Simulation summary

- Ga5As3Te3 [Cm, No. 8]: HSE06 hybrid DFT net magnetic moment 0.00 μB per formula unit
- Cr2BeB3 [P63/mmc]: r2SCAN meta-GGA total spin moment 0.00 μB per formula unit
- CuCa2F8 [C2/m, No. 12]: r2SCAN+SOC (remark: other calculations of this phase find no net moment) magnetic moment 1.00 μB per formula unit
- TaCo [Pm-3m]: HSEsol (remark: not the ground state) net magnetic moment 1.93 μB per formula unit